Simulation summary

r2SCAN+D4 predicts that GeS [Cmc2₁, no. 36] has a conventional cell volume (Z = 4) of 173.1 Å³.
r2SCAN meta-GGA gives Ga₂Ni₆Y₃ [Im-3m, no. 229] a unit cell volume (Z = 4) of 693.4 Å³.
MACE-MPA-0 (machine-learned potential) predicts that TaCs₃O₄ [I-42m, no. 121] has a volume of the unit cell of 449.0 Å³ and a number of formula units Z of 2.
rev-vdW-DF2 predicts that Ni₂SrBaSi₂ [P4mm, no. 99] has a unit-cell volume of 146.5 Å³, a number of atoms in the cell of 6 and a volume per atom of 24.41 Å³.
r2SCAN meta-GGA gives Cu2Ag4ZnO8 [I4/mmm] a volume of the unit cell of 429.6 Å³, a number of atoms in the cell of 30 and a volume per atom of 14.32 Å³.
r2SCAN meta-GGA gives Sc3HfSn2C2 [P3m1] a volume of the conventional unit cell of 143.7 Å³ and a number of atoms in the cell of 8.
r2SCAN meta-GGA predicts that IrBaK₂O₄ [I-4m2, no. 119] has a volume of the unit cell (16 atoms) of 283.5 Å³ and a volume per atom of 17.72 Å³.
PET-OMAD-S (machine-learned potential) gives AuBi4 [Ccce] a cell volume of 578.0 Å³, a number of atoms in the cell of 20 and a volume per atom of 28.90 Å³.
DFT (PBEsol) predicts that AlZn₂LiSe₄ [I-4, no. 82] has a unit cell volume of 358.5 Å³, a number of atoms in the cell of 16 and a volume per atom of 22.40 Å³.
HSE06 hybrid DFT predicts that NbCaF₇ [Pmmn, no. 59] has a volume of the conventional unit cell (18 atoms) of 277.0 Å³.
r2SCAN meta-GGA gives Sn₄SSeTe₂ [Pmm2, no. 25] a unit-cell volume (8 atoms) of 237.1 Å³.
PET-OMAD-S (machine-learned potential) predicts that ordered Cd₀.₆Mg₀.₄S [I-4m2, no. 119] has a unit cell volume of 476.3 Å³ and a number of atoms in the cell of 20.
SevenNet-l3i5 (machine-learned potential) predicts that CdSr3CaO5 [Cm] has a cell volume of 323.1 Å³ and a number of atoms in the cell of 20.
r2SCAN+U predicts that CeNaCs₂I₆ [Fm-3m, no. 225] has a unit cell volume (Z = 4) of 1938 Å³.
DFT (PBEsol) gives ZnCuMgSr [R3m, no. 160] a conventional cell volume (hexagonal axes, Z = 3) of 281.6 Å³.
PET-OMat-S (machine-learned potential) predicts that Li₃Pt₃Ca₂Sr₄ [P1, no. 1] has a conventional cell volume (12 atoms) of 374.8 Å³.
SevenNet-l3i5 (machine-learned potential) gives Sn₃Pd₄Mg₂ [C2/m, no. 12] a unit cell volume of 340.0 Å³, a number of atoms in the cell of 18 and a volume per atom of 18.89 Å³.
SevenNet-0 (machine-learned potential) predicts that cubic CdCsCl₃ has a unit cell volume of 152.4 Å³ and a number of formula units Z of 1.
DFT (PBEsol) predicts that Nb₂CSi [Pmc2₁, no. 26] has a unit-cell volume (8 atoms) of 109.8 Å³ and a volume per atom of 13.73 Å³.
PET-OMAD-S (machine-learned potential) predicts that Pb₂Ge₂PAs₃ [C2, no. 5] has a cell volume V of 406.0 Å³ and a number of atoms in the cell of 16.
r2SCAN meta-GGA gives AlZn₂Ba₂ [C2/m, no. 12] a volume of the unit cell of 622.0 Å³ and a number of atoms in the cell of 20.
WC gives Ba2YAgO4 [P4/mmm] a unit cell volume of 158.4 Å³ and a number of formula units Z of 1.
DFT (PBEsol) gives NiFeLa₂O₆ [R-3, no. 148] a volume of the conventional unit cell (hexagonal axes) of 334.8 Å³, a number of formula units Z of 3 and a volume per atom of 11.16 Å³.
BLYP gives RbSbO₃ [Pm-3m, no. 221] a cell volume V (Z = 1) of 72.58 Å³.